Computed values

Ir2ZnGe in P4/mmm
functional: DFT (r2SCAN)
distance to the convex hull: 112 meV per atom
cohesive energy: 5.08 eV per atom
N(EF): 0.31 per eV per atom
Sommerfeld constant without mass enhancement: 2.92 mJ/(mol K²)
D_calc: 15.71 g cm⁻³
formation energy per atom including spin-orbit coupling: -0.156 eV per atom

BiCZr₂ in P6₃/mmc, no. 194
functional: DFT (r2SCAN)
distance to the convex hull: 1 meV per atom
cohesive energy: 6.08 eV per atom
N(EF): 0.45 per eV per atom
Sommerfeld constant without mass enhancement: 4.28 mJ/(mol K²)
D_calc: 8.90 g cm⁻³
formation energy per atom including spin-orbit coupling: -0.744 eV per atom

CuMg₂Pd₅ in Pbam, no. 55
functional: DFT (r2SCAN)
distance to the convex hull: 14 meV per atom
cohesive energy: 3.94 eV per atom
N(EF): 0.45 per eV per atom
Sommerfeld constant without mass enhancement: 8.56 mJ/(mol K²)
D_calc: 9.06 g cm⁻³

Ga₃GeV₁₂ in Pmmm, no. 47
functional: DFT (r2SCAN)
distance to the convex hull: 37 meV per atom
cohesive energy: 4.55 eV per atom
N(EF): 1.08 per eV per atom
Sommerfeld constant without mass enhancement: 40.8 mJ/(mol K²)
D_calc: 6.91 g cm⁻³